Calculated properties

At the r2SCAN+SOC level, PtNa₂C₂ (space group P3̄m1) (remark: The undoped crystal's own electrons and holes change the coefficient by 10 μV/K or more up to 10¹⁹ per cm³ at 300 K, up to 10²⁰ at 600 K and up to 10²⁰ at 900 K, and the second set's often at heavier doping and lower temperature too. Those values, of which some even have their sign reversed, hang on the gap, and on giving electrons and holes the same relaxation time. r2SCAN usually makes a gap too narrow. HSE06 gives these bands a gap of 0.62 eV) shows an undoped conductivity σ divided by scattering time τ at room temperature of 0.25 ×10¹⁸ per Ω m s, an undoped conductivity σ divided by scattering time τ at 600 K of 3.1 ×10¹⁸ per Ω m s and an undoped conductivity σ divided by scattering time τ at 900 K of 8.8 ×10¹⁸ per Ω m s.

At the r2SCAN+SOC level, BiInSe2 (space group C2/m) (remark: The undoped crystal's own electrons and holes change the coefficient by 10 μV/K or more up to 10²⁰ per cm³ at 300 K, up to 10²⁰ at 600 K and up to 10²⁰ at 900 K, and the second set's often at heavier doping and lower temperature too. Those values hang on the overlap, and on giving electrons and holes the same relaxation time. r2SCAN can close a real gap. HSE06 gives these bands no gap) shows an undoped conductivity σ divided by scattering time τ at room temperature of 21 ×10¹⁸ per Ω m s, an undoped conductivity σ divided by scattering time τ at 600 K of 22 ×10¹⁸ per Ω m s and an undoped conductivity σ divided by scattering time τ at 900 K of 24 ×10¹⁸ per Ω m s.

At the r2SCAN+SOC level, SnAgSbS₄ (space group Imma) (remark: The undoped crystal's own electrons and holes change the coefficient by 10 μV/K or more up to 10²⁰ per cm³ at 300 K, up to 10²⁰ at 600 K and up to 10²¹ at 900 K, and the second set's often at heavier doping and lower temperature too. Those values, of which some even have their sign reversed, hang on the gap, and on giving electrons and holes the same relaxation time. r2SCAN usually makes a gap too narrow. HSE06 gives these bands a gap of 0.43 eV) shows a ratio of c-axis electrical conductivity to relaxation time at room temperature without doping of 0.83 ×10¹⁸ per Ω m s, a ratio of c-axis electrical conductivity to relaxation time at 600 K without doping of 3.7 ×10¹⁸ per Ω m s and a ratio of c-axis electrical conductivity to relaxation time at 900 K without doping of 8.2 ×10¹⁸ per Ω m s.

According to HSE06+SOC, Ba2Se3S (space group P1) has an undoped conductivity σ divided by scattering time τ at 900 K of 0.00098 ×10¹⁸ per Ω m s.

According to HSE06+SOC, Ba2Ag2SbP (space group P-6m2) has an undoped conductivity σ divided by scattering time τ at room temperature of 0.0013 ×10¹⁸ per Ω m s, an undoped conductivity σ divided by scattering time τ at 600 K of 0.14 ×10¹⁸ per Ω m s and an undoped conductivity σ divided by scattering time τ at 900 K of 0.90 ×10¹⁸ per Ω m s.

According to r2SCAN+SOC, NbCoSi (space group Pnma) (remark: The undoped crystal's own electrons and holes change the coefficient by 10 μV/K or more up to 10²¹ per cm³ at 300 K, up to 10²¹ at 600 K and up to 10²¹ at 900 K, and the second set's often at heavier doping and lower temperature too. Those values, of which some even have their sign reversed, hang on the overlap, and on giving electrons and holes the same relaxation time) has an undoped conductivity σ divided by scattering time τ at room temperature of 51 ×10¹⁸ per Ω m s, an undoped conductivity σ divided by scattering time τ at 600 K of 53 ×10¹⁸ per Ω m s and an undoped conductivity σ divided by scattering time τ at 900 K of 56 ×10¹⁸ per Ω m s.

According to r2SCAN+SOC, BaCaMgBi2 (space group Cmc21) (remark: The undoped crystal's own electrons and holes change the coefficient by 10 μV/K or more up to 10¹⁸ per cm³ at 300 K, up to 10¹⁹ at 600 K and up to 10²⁰ at 900 K, and the second set's often at heavier doping and lower temperature too. Those values, of which some even have their sign reversed, hang on the gap, and on giving electrons and holes the same relaxation time. r2SCAN usually makes a gap too narrow. HSE06 gives these bands a gap of 0.11 eV) has an undoped conductivity σ divided by scattering time τ at room temperature of 0.23 ×10¹⁸ per Ω m s, an undoped conductivity σ divided by scattering time τ at 600 K of 1.1 ×10¹⁸ per Ω m s and an undoped conductivity σ divided by scattering time τ at 900 K of 2.4 ×10¹⁸ per Ω m s.

According to HSE06+SOC, LaAlTe2 (space group Pm) has an undoped conductivity σ divided by scattering time τ at room temperature of 2.4e-05 ×10¹⁸ per Ω m s, an undoped conductivity σ divided by scattering time τ at 600 K of 0.016 ×10¹⁸ per Ω m s and an undoped conductivity σ divided by scattering time τ at 900 K of 0.19 ×10¹⁸ per Ω m s.

At the r2SCAN+SOC level, alpha-PbO (space group P4/nmm) shows a conductivity-to-relaxation-time ratio (undoped, a direction, 900 K) of 0.0012 ×10¹⁸ per Ω m s and a ratio of c-axis electrical conductivity to relaxation time at 900 K without doping of 0.0011 ×10¹⁸ per Ω m s.

According to HSE06+SOC, Cd₄HgTe₅ (space group R3m) has an undoped conductivity σ divided by scattering time τ at 600 K of 0.0018 ×10¹⁸ per Ω m s and an undoped conductivity σ divided by scattering time τ at 900 K of 0.036 ×10¹⁸ per Ω m s.

According to r2SCAN+SOC, AuPrGe (space group P6₃mc) (remark: The undoped crystal's own electrons and holes change the coefficient by 10 μV/K or more up to 10²¹ per cm³ at 300 K, up to 10²¹ at 600 K and up to 10²¹ at 900 K, and the second set's often at heavier doping and lower temperature too. Those values, of which some even have their sign reversed, hang on the overlap, and on giving electrons and holes the same relaxation time. r2SCAN can close a real gap. In the DFT code and without spin-orbit coupling, HSE06 gives these bands no gap) has an undoped conductivity σ divided by scattering time τ at room temperature of 95 ×10¹⁸ per Ω m s, an undoped conductivity σ divided by scattering time τ at 600 K of 95 ×10¹⁸ per Ω m s and an undoped conductivity σ divided by scattering time τ at 900 K of 98 ×10¹⁸ per Ω m s.

According to r2SCAN+SOC, Sc2Pt3Si2 (space group Pbam) (remark: The undoped crystal's own electrons and holes change the coefficient by 10 μV/K or more up to 10²¹ per cm³ at 300 K, up to 10²¹ at 600 K and up to 10²¹ at 900 K, and the second set's often at heavier doping and lower temperature too. Those values hang on the overlap, and on giving electrons and holes the same relaxation time. HSE06 gives these bands no gap) has a ratio of c-axis electrical conductivity to relaxation time at room temperature without doping of 110 ×10¹⁸ per Ω m s, a ratio of c-axis electrical conductivity to relaxation time at 600 K without doping of 110 ×10¹⁸ per Ω m s and a ratio of c-axis electrical conductivity to relaxation time at 900 K without doping of 110 ×10¹⁸ per Ω m s.

According to HSE06+SOC, Ag₂SrSe₂ (space group P3̄m1) has a conductivity-to-relaxation-time ratio (undoped, a direction, 900 K) of 0.00077 ×10¹⁸ per Ω m s and a ratio of c-axis electrical conductivity to relaxation time at 900 K without doping of 0.00086 ×10¹⁸ per Ω m s.

At the r2SCAN+SOC level, CuBaAs (space group P6̄m2) (remark: The undoped crystal's own electrons and holes change the coefficient by 10 μV/K or more up to 10¹⁸ per cm³ at 300 K, up to 10¹⁹ at 600 K and up to 10²⁰ at 900 K, and the second set's often at heavier doping and lower temperature too. Those values hang on the gap, and on giving electrons and holes the same relaxation time. r2SCAN usually makes a gap too narrow. HSE06 gives these bands a gap of 0.55 eV) shows an undoped conductivity σ divided by scattering time τ at room temperature of 0.26 ×10¹⁸ per Ω m s, an undoped conductivity σ divided by scattering time τ at 600 K of 3.1 ×10¹⁸ per Ω m s and an undoped conductivity σ divided by scattering time τ at 900 K of 8.5 ×10¹⁸ per Ω m s.

At the HSE06+SOC level, ZnCuYAs₂ (space group P3m1) shows an undoped conductivity σ divided by scattering time τ at room temperature of 0.0012 ×10¹⁸ per Ω m s, an undoped conductivity σ divided by scattering time τ at 600 K of 0.14 ×10¹⁸ per Ω m s and an undoped conductivity σ divided by scattering time τ at 900 K of 0.93 ×10¹⁸ per Ω m s.

At the r2SCAN+SOC level, Ge₂SiS₆ (space group Ibam) shows an undoped conductivity σ divided by scattering time τ at 900 K of 4.1e-05 ×10¹⁸ per Ω m s.